Task: estimate the DD-RSH-CAM result for a lithium atom occupying a zinc lattice site in Zn3TeS2 (Cc, monoclinic) (Wyckoff position 4a (0.04, 0.24, 0.5)) (remark: further charges may be stable).
Answer: charge-state transition level (0/-) referenced to the VBM 0.50 eV and charge-state transition level (0/-) under the CBM 2.58 eV

Task: estimate the r2SCAN+rVV10 result for Cd2BiI (cadmium bismuth iodide) (I-42d, tetragonal).
Answer: in-plane electron effective mass m*ab 0.050 m_0 and conduction-band effective mass along c 0.041 m_0

Task: estimate the r2SCAN+rVV10 result for As2Te5 (C2/m, monoclinic) (600 K).
Answer: median vg of heat-carrying phonons along the direction of lowest κ 0.75 km s⁻¹ and median lifetime of phonons carrying heat along the worst-conducting direction 4.5 ps

Q: What does DFT-HSE06 give for Ga 2p3/2 in AuGa2 intermetallic (Fm-3m, cubic)?
A: The Fermi-referenced EB is 1113.91 eV.